Within DFT (r2SCAN), CaAu3Si2 in No. 12 is found to have a volume of the conventional unit cell (24 atoms) of 463.7 Å³ and a volume per atom of 19.32 Å³.
KB6 in No. 221 was studied in DFT-LDA, where its volume of the conventional unit cell equals 72.20 Å³, its number of formula units Z equals 1 and its volume per atom equals 10.31 Å³.
alpha-Sn in Fd-3m was studied in DFT-LDA, where its volume of the conventional unit cell equals 274.1 Å³, its number of atoms in the cell equals 8 and its volume per atom equals 34.27 Å³.
Within DFT (r2SCAN), In3Al2N2P3 in R3m is found to have a volume of the conventional unit cell (hexagonal axes) of 578.1 Å³, a number of formula units Z of 3 and a volume per atom of 19.27 Å³.
Within DFT (r2SCAN), ZrSi4CGe4 in No. 44 is found to have a volume of the conventional unit cell (20 atoms) of 399.3 Å³.
Within DFT (r2SCAN), Sr4Y6Si6O25 in No. 174 is found to have a volume of the conventional unit cell of 547.4 Å³, a number of atoms in the cell of 41 and a volume per atom of 13.35 Å³.
Within MACE-MPA-0 (machine-learned potential), Zr3MoSi4 in No. 6 is found to have a volume of the conventional unit cell of 134.4 Å³ and a number of atoms in the cell of 8.
Within DFT (r2SCAN), CuNiSnSe4 in No. 74 is found to have a volume of the conventional unit cell (Z = 4) of 591.5 Å³.
Ca2PtAu3 in R-3m was studied in r²SCAN+SOC, where its volume of the conventional unit cell (hexagonal axes, 18 atoms) equals 363.2 Å³ and its volume per atom equals 20.18 Å³.
Co4HfAl3 in Im-3m was studied in DFT (PBE), where its volume of the conventional unit cell equals 205.0 Å³ and its number of atoms in the cell equals 16.
Within SevenNet-0 (machine-learned potential), HgPbO3 in No. 63 is found to have a volume of the conventional unit cell (Z = 4) of 296.6 Å³ and a volume per atom of 14.83 Å³.
InGa5Al2Sb8 in R3m was studied in DFT (PBEsol), where its volume of the conventional unit cell (hexagonal axes) equals 1414 Å³ and its number of formula units Z equals 3.